First-principles data

According to r2SCAN+rVV10 with HSE06 band edges, a cubic TaC(100) contact to 6H SiC(10-10) (remark: this method failed a lab check: a barrier's change between two metals on one substrate) has a barrier height ΦBn of 1.59 eV and a barrier height ΦBp of 1.32 eV. At the DFT-r2SCAN level, tetragonal Sr2Pt3ZnSn4 intermetallic [P-4m2] shows an average atomic basin volume of strontium from Bader analysis of 19.4 Å³, an average atomic basin volume of platinum from Bader analysis of 28.2 Å³, an average atomic basin volume of zinc from Bader analysis of 18.1 Å³ and an average atomic basin volume of tin from Bader analysis of 22.8 Å³. At the r2SCAN+rVV10 level, hexagonal Hf5Al3N(10-10) on hexagonal WC(10-11) shows a work of separation of 3.80 J/m2, a minimum atom–atom distance between film and substrate of 2.06 Å and an interfacial contact potential of 0.420 eV. According to r2SCAN with HSE06 band edges, a vanadium-on-Zn substitution in hexagonal zinc oxide (ZnO) [P63mc] (2b position, (x, y, z) = (1/3, 2/3, 0.83), growth chemical potentials giving the defect its lowest E_form) (remark: further charges may be stable) has a formation energy at the VBM for charge state +2 of -3.29 eV and a formation energy at the VBM for charge state +1 of -1.71 eV. According to DFT-r2SCAN, monoclinic Rb5SiO4(OH) [C2/m] has a largest phonon frequency in the Brillouin zone of 3785 cm^-1, an average phonon frequency ⟨ω⟩ of 363 cm^-1, a Debye temperature from the mean phonon frequency of 697 K, a widest phononic band gap of 2889 cm^-1, a ZPVE of 67.5 meV/atom and a specific heat at constant volume at 298 K of 0.453 J/(g K). At the PBEsol + SOC level, tetragonal TaGa2Al intermetallic [I-4m2] shows a free-carrier plasma frequency of 1.9 eV, an rms electron speed at EF of 0.40 ×10⁶ m/s, a Fermi-level density of states g(EF) summed over spin of 0.14 per eV per atom, an electron-phonon coupling parameter λep of 0.09, a transport e-ph coupling strength (λtr) of 0.10 and a phonon energy at which the cumulative transport electron-phonon coupling reaches half its total of 19 meV. At the HSE06 + SOC level, monoclinic scandium niobium sulfide (ScNbS4) [C2/m] shows a S (undoped, 300 K) of -139 μV/K, a S (undoped, 600 K) of -64 μV/K and a S (undoped, 900 K) of -37 μV/K. According to DFT-HSE06, tetragonal yttrium tantalum germanide (YTaGe) [P4/nmm] has a calculated bandgap of 0.00 eV. According to r2SCAN+U, Bi3CoO7 [Ama2] has a static dielectric constant ε0 of 25.5. At the AK13 level, trigonal zirconium tin sulfide (Zr2SnS6) [P-3m1] (-3.6% (0001) biaxial strain) shows a hole effective mass (harmonic mean over directions) of 0.506 mₑ. At the DFT-r2SCAN level, tetragonal BaCuCm2O5 [P4/mbm] shows a ΔE_hull of 0.0 meV/atom, an atomization energy per atom of 5.87 eV atom⁻¹, a calculated density of 9.98 g/cm³, a total magnetic moment of 0.00 μB per formula unit and a formation energy per atom including spin-orbit coupling of -2.782 eV atom⁻¹. At the r2SCAN+rVV10 level, NH4SmHP3O10 [P-1] shows a conduction-band effective mass of 0.54 mₑ. At the r2SCAN+rVV10 level, monoclinic barium chromium nitride (Ba5CrN5) [C2/m] shows an average phonon frequency ⟨ω⟩ of 264 cm^-1, a Debye temperature from the mean phonon frequency of 507 K, a widest phononic band gap of 236 cm^-1, a ZPVE of 49.1 meV/atom and a specific heat at constant volume at 298 K of 0.285 J/(g K). At the DFT-r2SCAN level, orthorhombic praseodymium tin sulfide (Pr2SnS5) [Pbam] (T = 600 K) shows a κ_lat of 1.1 W/(m K), an isotopically pure κph of 1.1 W/(m K), a phonon thermal conductivity κph in grains of size 100 nm of 1.0 W/(m K), a lattice thermal diffusivity of 0.60 mm²/s, a CV of 1.81 MJ/(m³ K) and a heat-capacity-weighted relative anharmonic linewidth (% of phonon frequency) of 6.0. According to r2SCAN+rVV10, 1T-CrS2 has a bulk resistivity times mean free path along the axis where the product is largest of 20.3 ×10⁻¹⁶ Ω m² and a spin polarisation of the current of 61 %. According to DFT-r2SCAN, monoclinic molybdenum chromium boride (Mo2Cr3B4) [P21/c] has a compression modulus of 293 GPa.